* MnSiAl in P42/mmc: r2SCAN (remark: doubtful) unit cell volume 88.50 Å³, number of formula units Z 2
* TiTa3C4 in Pm-3m: r2SCAN unit cell volume 87.28 Å³, number of atoms in the cell 8
* InGaO3 in Pnma: r2SCAN unit cell volume (Z = 4) 210.2 Å³
* Zn5In2Te8 in I-4m2: r2SCAN+rVV10 unit cell volume (30 atoms) 918.3 Å³
* platinum digermanide in Pnnm: r2SCAN unit cell volume (6 atoms) 106.4 Å³
* MgPdTe in F-43m: LDA unit cell volume 244.9 Å³, number of atoms in the cell 12, volume per atom 20.41 Å³
* SbSeCl in R-3m: r2SCAN+D3(BJ) unit cell volume (hexagonal axes, 18 atoms) 507.1 Å³, volume per atom 28.17 Å³
* TiCrGe in P-62m: r2SCAN unit cell volume (Z = 3) 135.5 Å³
* Hf3Zr3GaBi2 in P-62m: PET-MAD-S 1.6 (machine-learned potential) unit cell volume 202.5 Å³, number of formula units Z 1
* Ca2AuP in R3m: PBEsol unit cell volume (hexagonal axes, Z = 3) 311.2 Å³, volume per atom 25.94 Å³
* Ta2GaC in R3m: TM unit cell volume (hexagonal axes, Z = 3) 168.2 Å³, volume per atom 14.02 Å³
* Ba2AuCuAs2 in Amm2: LDA unit cell volume 297.9 Å³, number of formula units Z 2